Simulation summary

| formula | space group | system | method | remark | result |
|---|---|---|---|---|---|
| Pt3PdSr2 | R-3m | - | DFT-r2SCAN | metallic, and in good metals electrons carry most of the heat | bulk over shear modulus 2.45; longitudinal sound speed 3.93 km/s; transverse sound speed 2.02 km/s; mean sound speed 2.26 km/s; Debye temperature 248 K; minimum lattice thermal conductivity 0.60 W/(m K) |
| lithium ammonium monofluorophosphate | P21/c | - | r²SCAN+rVV10 | - | hole mass (at 16° from the normal to the bc plane) 14 m_e; hole mass (along b) 35 m_e |
| Zn4NiPt5 | P4/mmm | - | AM05 | doubtful: it includes the strain energy of another functional's geometry | formation energy -0.53 eV per atom |
| Ba2Sr2O7 | P4/mmm | - | DFT-HSE06 | - | calculated least direct gap 3.42 eV |
| Ni9Mg2Nd | R-3m | - | DFT-r2SCAN | - | shear modulus 68.7 GPa; Young's modulus 178 GPa; Poisson ratio 0.29; density 7.52 g/cm³; hydrostatic bulk modulus 144 GPa; universal anisotropy index 0.20 |
| Al6TiHf | P4/mmm | - | DFT-r2SCAN | - | interband ε2 (0.5 eV) 51; interband ε2 (0.75 eV) 41; interband ε2 (1 eV) 22; interband ε2 (1.25 eV) 15; interband ε2 (1.5 eV) 12; interband ε2 (2 eV) 13 |
| Sr10As4O3 | I4/mmm | - | r²SCAN+rVV10 | - | permittivity at 633 nm (ε1) 3.6; permittivity at 633 nm (ε2) 0.32 |
| AlZnAu4Sc2 | P4/mmm | - | DFT-r2SCAN | - | formation energy -0.69 eV per atom |
| tin(IV) iodate | P-1 | Ga incorporated on the Sn sublattice, μi fixed by the host's decomposition phases | r²SCAN+rVV10 with HSE06 band edges | - | formation energy with Fermi level in mid gap 0.15 eV |
| Ba2TeCl2 | P-3m1 | - | r²SCAN+rVV10 | - | electrons per atom (filled shells, Ba 5p) 6.0; band centre from the valence band top (filled shells, Ba 5p) -12.20 eV; electrons per atom (filled shells, Te 5s) 1.9; band centre from the valence band top (filled shells, Te 5s) -8.81 eV; electrons per atom (filled shells, Te 5p) 5.4; band centre from the valence band top (filled shells, Te 5p) -0.42 eV |
| Zr2HfN4 | Cmcm | - | DFT-r2SCAN | - | energy above hull 59 meV/atom; cohesive energy 7.04 eV/atom; density 8.14 g/cm³; formation energy with spin-orbit coupling -1.770 eV/atom |
| bismuth scandate | P21/c | - | DFT-r2SCAN | - | quadrupole coupling size (Sc) 14.6 MHz; highest NQR line (Sc) 3.02 MHz |
| Al6Ni5 | P-3m1 | - | DFT-r2SCAN | - | formation energy -0.64 eV per atom |
| Ni2YLa2 | Cmmm | - | MACE-MPA-0 (machine-learned potential) | - | lowest optical phonon at the zone centre (negative if imaginary) 63.33 cm⁻¹ |
| PrH2 (111)/LaVO4 (010) interface | - | - | r²SCAN+rVV10 | this method failed a lab check: work of separation | work of separation 0.95 J/m² |
| InPd2Si | Pmmn | - | DFT-r2SCAN | - | electrons per atom (filled shells, Pd 4d) 9.3; band centre from the Fermi level (filled shells, Pd 4d) -4.01 eV; electrons per atom (filled shells, In 5s) 1.2; band centre from the Fermi level (filled shells, In 5s) -5.52 eV; electrons per atom (filled shells, In 5p) 1.9; band centre from the Fermi level (filled shells, In 5p) -3.13 eV |
| PaCrSr2S6 | P21/c | - | DFT-r2SCAN | - | calculated band gap 1.75 eV |
| In31TiP32 | P-43m | (100) face | r²SCAN+rVV10 | - | surface energy 1.18 J/m² |
| Ga3Ba3N5 | C2/c | (100) face | DFT-r2SCAN | - | surface energy 0.62 J/m² |
| ZrScLiS4 | Imma | - | r²SCAN shifted to the HSE06 gap | - | calculated onset above band gap 0.16 eV; onset of direct absorption at 10 per μm 2.92 eV; direct absorption at 589 nm 0.97 per μm; efficiency of an ideal solar cell 0.5 μm thick by direct absorption 18.7 % |
| layered hexagonal MoMgN2 | - | under +3% shear between [11-20] and [0001] | DD-RSH-CAM | - | calculated smallest direct gap 2.486 eV; median energy of the optical transitions 5.996 eV |
| amorphous Al57Bi43 oxide | - | - | r²SCAN+rVV10 | a learned potential made the glass | harmonic heat capacity (500 K) 0.423 J/(g K); harmonic heat capacity (600 K) 0.439 J/(g K) |
| Ni2KS2 | I4/mmm | - | DFT-r2SCAN | the magnetic order is undecided | net magnetic moment 0.56 μB per atom |
| R-3m CuGaO2(01-12) on F-43m InAs(110) | - | - | r²SCAN+rVV10 with HSE06 band edges | - | valence offset (film less substrate) -0.708 eV; conduction offset (film less substrate) 1.44 eV |